DFT results

Within HSE, substitutional aluminum on the zinc site in stannite-type Cu2S4SiZn is found to have a trap level Et − Ev (0/+1) of 2.33 eV, a trap depth Ec − Et (0/+1) of 0.21 eV, a trap level Et − Ev (-1/0) of 2.48 eV and a trap depth Ec − Et (-1/0) of 0.06 eV. The calcium vacancy in brownmillerite-type Al2Ca2O5 (in the growth that favours it most) was studied in r²SCAN with HSE06 band edges (remark: further charges may be stable), where its defect formation energy ΔHD,q (q = -1, EF = EV) equals 4.23 eV and its defect formation energy ΔHD,q (q = -2, EF = EV) equals 5.66 eV. Within r²SCAN with HSE06's shift, a-ZnSnInHfOx (Zn:Sn:In:Hf = 50:21:20:9) (remark: a learned potential made the glass) is found to have a n at 633 nm of 2.067. Within r²SCAN, ordered Sr0.5Ca0.5Zn in P4/mmm, #123 is found to have a free-carrier plasma frequency of 5.32 eV, an rms electron group velocity at EF of 7.06 ×10⁵ m/s, a bulk resistivity × electron mean free path of 13.2 ×10⁻¹⁶ Ω m², a lowest plasma frequency ωp of 5.22 eV, a plasma frequency along the direction where it is highest of 5.36 eV and a product of resistivity and electron mean free path along the most favourable axis of 13.1 ×10⁻¹⁶ Ω m². zircon-type O4PYb was studied in SCAN (remark: in its own antiferromagnetic order), where its net magnetic moment μ equals 0.00 μB per atom. ordered Hf0.5Ti0.5Au in C2/m, #12 (+3.6% uniaxial strain along [100], other dimensions held) was studied in HSE, where its computed band gap equals 0.00 eV. Within r²SCAN, ScRhPdAl in F-43m is found to have a wavelength at the reflectance minimum of 540 nm and a reflectance at the dip of 32 %. Within HSEsol, HfIrNb2O8(010) surface in Cmmm, #65 (10.2 Å film) (remark: doubtful: the run may have ended in a false, metastable or unconverged electronic or spin state) is found to have an electronic density of states near the Fermi level (within about 0.2 eV) of 0.156 states/eV per atom.